DFT results

CaRhIrAl2 (P4/nmm)
functional: DFT (r2SCAN)
spectral width of the hyperbolic regime: 0.00 eV
⟨ε_2^inter⟩ (800–2500 nm): 37

Ba3ZnGa (Cmcm)
functional: r2SCAN+rVV10
spectral width of the hyperbolic regime: 0.00 eV
⟨ε_2^inter⟩ (800–2500 nm): 31

Y2PtZn (Amm2)
functional: DFT (r2SCAN)
spectral width of the hyperbolic regime: 0.00 eV
⟨ε_2^inter⟩ (800–2500 nm): 44

Ta2Nb5Pt (I4/mmm)
functional: DFT (r2SCAN)
spectral width of the hyperbolic regime: 0.00 eV
⟨ε_2^inter⟩ (800–2500 nm): 65

Sr2PdCu3Sn4 (P-4m2)
functional: DFT (r2SCAN)
spectral width of the hyperbolic regime: 0.00 eV
⟨ε_2^inter⟩ (800–2500 nm): 33

ZrAl (Pbcm)
functional: DFT (r2SCAN)
spectral width of the hyperbolic regime: 0.00 eV
⟨ε_2^inter⟩ (800–2500 nm): 41

LaZn2Ga2 (I4/mmm)
functional: DFT (r2SCAN)
spectral width of the hyperbolic regime: 0.00 eV
⟨ε_2^inter⟩ (800–2500 nm): 28

Pu2ClF6 (Immm)
functional: r2SCAN+U
spectral width of the hyperbolic regime: 0.52 eV
⟨ε_2^inter⟩ (800–2500 nm): 0.04

Ag5Zn2Al2 (P-1)
functional: DFT (r2SCAN)
spectral width of the hyperbolic regime: 0.00 eV
⟨ε_2^inter⟩ (800–2500 nm): 44

Y3Pd2Sn3 (P-62m)
functional: DFT (r2SCAN)
spectral width of the hyperbolic regime: 0.00 eV
⟨ε_2^inter⟩ (800–2500 nm): 44

Ni7GaB2 (I4/mmm)
functional: DFT (r2SCAN)
spectral width of the hyperbolic regime: 0.00 eV
⟨ε_2^inter⟩ (800–2500 nm): 54

Sc6Pd5Si (Cmmm)
functional: DFT (r2SCAN)
spectral width of the hyperbolic regime: 0.00 eV
⟨ε_2^inter⟩ (800–2500 nm): 29

Ca2Al3Ge (R-3m)
functional: DFT (r2SCAN)
spectral width of the hyperbolic regime: 0.00 eV
⟨ε_2^inter⟩ (800–2500 nm): 39

Zr3Pd2In3 (P-62m)
functional: DFT (r2SCAN)
spectral width of the hyperbolic regime: 0.00 eV
⟨ε_2^inter⟩ (800–2500 nm): 36

Sr6Zn5Al (Cmmm)
functional: DFT (r2SCAN)
spectral width of the hyperbolic regime: 0.00 eV
⟨ε_2^inter⟩ (800–2500 nm): 28

Ca4La2Sb3O2 (I4/mmm)
functional: r2SCAN+rVV10
spectral width of the hyperbolic regime: 0.50 eV
⟨ε_2^inter⟩ (800–2500 nm): 1.0

Au3Sn2 (Fdd2)
functional: DFT (r2SCAN)
spectral width of the hyperbolic regime: 0.00 eV
⟨ε_2^inter⟩ (800–2500 nm): 83

CaRhIn (Pnma)
functional: DFT (r2SCAN)
spectral width of the hyperbolic regime: 0.00 eV
⟨ε_2^inter⟩ (800–2500 nm): 34

MgHf2In (P4/mmm)
functional: DFT (r2SCAN)
spectral width of the hyperbolic regime: 0.00 eV
⟨ε_2^inter⟩ (800–2500 nm): 27

Zn3Ga3Al (R-3)
functional: DFT (r2SCAN)
spectral width of the hyperbolic regime: 0.00 eV
⟨ε_2^inter⟩ (800–2500 nm): 78

La2CuAu3 (Fmmm)
functional: DFT (r2SCAN)
spectral width of the hyperbolic regime: 0.00 eV
⟨ε_2^inter⟩ (800–2500 nm): 38

Y3Bi2Se (Immm)
functional: r2SCAN+rVV10
spectral width of the hyperbolic regime: 0.00 eV
⟨ε_2^inter⟩ (800–2500 nm): 3.8

Au4SnSb (P1)
functional: DFT (r2SCAN)
spectral width of the hyperbolic regime: 0.00 eV
⟨ε_2^inter⟩ (800–2500 nm): 50

DyIr2Si2 (P4/nmm)
functional: DFT (r2SCAN)
spectral width of the hyperbolic regime: 0.00 eV
⟨ε_2^inter⟩ (800–2500 nm): 31